Calculated properties

Within TM, YAgSn2S4 (space group P2/m) is found to have a cell volume (8 atoms) of 180.7 Å³.

LaTaO4 (space group P2/c) was studied in GGA-PBEsol, where its cell volume (Z = 2) equals 162.6 Å³.

Within r²SCAN, Mg2IrAl (space group P6_3/mmc) is found to have a cell volume of 139.1 Å³ and a number of atoms in the cell of 8.

Cu2Au7Zn3 (space group P-62m) was studied in PET-OMAD-S (machine-learned potential), where its cell volume equals 185.8 Å³, its number of formula units Z equals 1 and its volume per atom equals 15.48 Å³.

Al2GaB3N3P3 (space group P-62m) was studied in r2SCAN+rVV10, where its cell volume (Z = 1) equals 179.6 Å³.

Ba4SrCdN2Bi2 (space group Cmmm) was studied in r²SCAN, where its cell volume equals 618.9 Å³ and its number of atoms in the cell equals 20.

InZrN2 (space group P4/mmm) was studied in MACE-MPA-0 (machine-learned potential), where its cell volume (Z = 1) equals 51.11 Å³.

Within r²SCAN, wurtzite GaAs (space group P63mc) is found to have a cell volume (Z = 2) of 90.96 Å³.